| Formula | Symmetry | Theory | Remark | Result |
|---|---|---|---|---|
| YMgPt intermetallic | Pnma | r2SCAN | - | elastic constant (C44) 43.2 GPa; elastic constant (C55) 26.8 GPa; elastic constant (C66) 40.7 GPa |
| Rb₃CrO₈ | I-42m | r2SCAN | - | elastic constant (C11) 78.1 GPa; elastic constant (C12) 24.6 GPa; elastic constant (C13) 18.2 GPa; elastic constant (C33) 53.9 GPa; elastic constant (C44) 12.8 GPa; elastic constant (C66) 13.1 GPa |
| nickel silicide Ni₃Si₄ | C2/m | r2SCAN | - | elastic constant (C46) 10.8 GPa |
| Ba4P2Se | I41/amd | r2SCAN+rVV10 | - | elastic constant (C11) 46.1 GPa; elastic constant (C12) 42.3 GPa; elastic constant (C13) 10.5 GPa; elastic constant (C33) 23.8 GPa; elastic constant (C44) 9.6 GPa; elastic constant (C66) 11.8 GPa |
| GaY₄GeTe₂ | P2/m | r2SCAN+rVV10 | - | elastic constant (C44) 53.8 GPa; elastic constant (C55) 53.9 GPa; elastic constant (C66) 19.0 GPa; elastic constant (C15) -23.5 GPa; elastic constant (C25) 22.7 GPa; elastic constant (C35) 0.4 GPa |
| α-trizinc diphosphate | C2/c | r2SCAN | - | elastic constant (C11) 89.7 GPa; elastic constant (C12) 41.0 GPa; elastic constant (C13) 20.3 GPa; elastic constant (C22) 100 GPa; elastic constant (C23) 34.5 GPa; elastic constant (C33) 32.4 GPa |
| yttrium gallium germanide Y₂GaGe | P2₁/m | r2SCAN | - | elastic constant (C46) 12.8 GPa |
| Cs₃SbSe₃ | P2₁3 | r2SCAN+rVV10 | - | elastic constant (C11) 21.5 GPa; elastic constant (C12) 8.4 GPa; elastic constant (C44) 5.2 GPa |
| HfRhPtAu intermetallic | I-4m2 | r2SCAN | - | elastic constant (C11) 285 GPa; elastic constant (C12) 167 GPa; elastic constant (C13) 185 GPa; elastic constant (C33) 303 GPa; elastic constant (C44) 114 GPa; elastic constant (C66) 120 GPa |
| LaTaN3 | Cm | r2SCAN | - | elastic constant (C46) 7.0 GPa |
| beta-molybdenum digermanide | - | r2SCAN | - | elastic constant (C11) 343 GPa; elastic constant (C12) 98.9 GPa; elastic constant (C13) 83.2 GPa; elastic constant (C33) 380 GPa; elastic constant (C44) 163 GPa; elastic constant (C66) 171 GPa |
| CaPdSi2 | Cmcm | r2SCAN | - | elastic constant (C44) 58.6 GPa; elastic constant (C55) 42.3 GPa; elastic constant (C66) 29.6 GPa |
| SrCoSbO5 | C2/c | r2SCAN+U | elastically unstable | elastic constant (C11) 160 GPa; elastic constant (C12) 77.3 GPa; elastic constant (C13) 65.6 GPa; elastic constant (C22) 254 GPa; elastic constant (C23) 94.2 GPa; elastic constant (C33) 221 GPa |
| HfZn₃ intermetallic | P6₃/mmc | r2SCAN | elastically unstable | elastic constant (C11) 122 GPa; elastic constant (C12) 148 GPa; elastic constant (C13) 79.9 GPa; elastic constant (C33) 198 GPa; elastic constant (C44) 45.3 GPa |
| hafnium disulfate | Pnma | r2SCAN | - | elastic constant (C44) 39.8 GPa; elastic constant (C55) 61.1 GPa; elastic constant (C66) 38.1 GPa |
| cesium zinc oxide Cs₄ZnO₃ | P2₁/c | r2SCAN+rVV10 | - | elastic constant (C11) 42.1 GPa; elastic constant (C12) 19.1 GPa; elastic constant (C13) 25.5 GPa; elastic constant (C22) 37.6 GPa; elastic constant (C23) 22.9 GPa; elastic constant (C33) 50.2 GPa |